r²SCAN gives Ba5Au4In in P4/mmm a mean Bader charge (Ba) of 1.21 e, a mean Bader charge (Au) of -1.23 e and a mean Bader charge (In) of -1.10 e.
r2SCAN+rVV10 predicts that InGaSe3 in P61 has a mean Bader charge (In) of 1.19 e, a mean Bader charge (Ga) of 1.07 e and a mean Bader charge (Se) of -0.75 e.
r²SCAN gives AgZn8Ga6 in R-3 a mean Bader charge (Ag) of -0.43 e, a mean Bader charge (Zn) of 0.10 e and a mean Bader charge (Ga) of -0.06 e.
r²SCAN gives YZr9O20 in P1 a mean Bader charge (Y) of 2.26 e, a mean Bader charge (Zr) of 2.69 e and a mean Bader charge (O) of -1.32 e.
r²SCAN gives Ba5In in P4/mmm a mean Bader charge (Ba) of 0.34 e and a mean Bader charge (In) of -1.62 e.
r2SCAN+rVV10 predicts that CsLiPu2S4 in Cmcm has a mean Bader charge (Cs) of 0.79 e, a mean Bader charge (Li) of 0.87 e, a mean Bader charge (Pu) of 1.82 e and a mean Bader charge (S) of -1.32 e.
r²SCAN predicts that AlCr4S8 in F-43m has a mean Bader charge (Al) of 2.34 e, a mean Bader charge (Cr) of 1.41 e and a mean Bader charge (S) of -1.00 e.
r²SCAN gives CaHg2 in P6/mmm a mean Bader charge (Ca) of 1.42 e and a mean Bader charge (Hg) of -0.71 e.
r²SCAN gives YPd3Sn2 in P63/mmc a mean Bader charge (Y) of 1.78 e, a mean Bader charge (Pd) of -0.81 e and a mean Bader charge (Sn) of 0.32 e.
r²SCAN gives BaMgH3F in Cmcm a mean Bader charge (Ba) of 1.52 e, a mean Bader charge (Mg) of 1.70 e, a mean Bader charge (H) of -0.76 e and a mean Bader charge (F) of -0.93 e.
r2SCAN+U predicts that CuPtAsO6 in C2/c has a mean Bader charge (Cu) of 1.36 e, a mean Bader charge (Pt) of 1.79 e, a mean Bader charge (As) of 2.83 e and a mean Bader charge (O) of -1.00 e.
r²SCAN gives Mg4Rh2AlSi in P-6m2 a mean Bader charge (Mg) of 1.51 e, a mean Bader charge (Rh) of -3.51 e, a mean Bader charge (Al) of 1.32 e and a mean Bader charge (Si) of -0.36 e.
r²SCAN predicts that CsK2NpO5 in Immm has a mean Bader charge (Cs) of 0.86 e, a mean Bader charge (K) of 0.86 e, a mean Bader charge (Np) of 2.88 e and a mean Bader charge (O) of -1.09 e.
r²SCAN gives Ca3Rh3Si2 in Pnma a mean Bader charge (Ca) of 1.35 e, a mean Bader charge (Rh) of -1.49 e and a mean Bader charge (Si) of 0.21 e.
r²SCAN gives TaMoN in P4/nmm a mean Bader charge (Ta) of 1.72 e, a mean Bader charge (Mo) of 0.06 e and a mean Bader charge (N) of -1.77 e.
r²SCAN predicts that Na3ZrF8 in Cmcm has a mean Bader charge (Na) of 0.92 e, a mean Bader charge (Zr) of 2.88 e and a mean Bader charge (F) of -0.70 e.
r²SCAN gives ScMn7Fe5 in Cm a mean Bader charge (Sc) of 1.57 e, a mean Bader charge (Mn) of 0.10 e and a mean Bader charge (Fe) of -0.46 e.
r²SCAN gives HfVB2 in Amm2 a mean Bader charge (Hf) of 1.47 e, a mean Bader charge (V) of 0.89 e and a mean Bader charge (B) of -1.18 e.
r2SCAN+rVV10 predicts that C16H12O2S9 in P-1 has a mean Bader charge (C) of -0.03 e, a mean Bader charge (H) of 0.09 e, a mean Bader charge (O) of -1.19 e and a mean Bader charge (S) of 0.21 e.
r2SCAN+U gives Na3Fe(SO4)3 in R-3 a mean Bader charge (Na) of 0.91 e, a mean Bader charge (Fe) of 2.06 e, a mean Bader charge (S) of 4.08 e and a mean Bader charge (O) of -1.42 e.
r2SCAN+rVV10 predicts that Fr2AgInBr6 in Fm-3m has a mean Bader charge (Fr) of 0.87 e, a mean Bader charge (Ag) of 0.58 e, a mean Bader charge (In) of 1.50 e and a mean Bader charge (Br) of -0.64 e.
r²SCAN gives PbBeGeO4 in Cm a mean Bader charge (Pb) of 1.44 e, a mean Bader charge (Be) of 1.76 e, a mean Bader charge (Ge) of 2.49 e and a mean Bader charge (O) of -1.42 e.
r2SCAN+U gives Sr2Pb2CuFeO6 in Pmc21 a mean Bader charge (Sr) of 1.61 e, a mean Bader charge (Pb) of 1.16 e, a mean Bader charge (Cu) of 0.54 e, a mean Bader charge (Fe) of 1.88 e and a mean Bader charge (O) of -1.32 e.
r²SCAN gives MnPd5Au2 in I4/mmm a mean Bader charge (Mn) of 1.04 e, a mean Bader charge (Pd) of -0.08 e and a mean Bader charge (Au) of -0.31 e.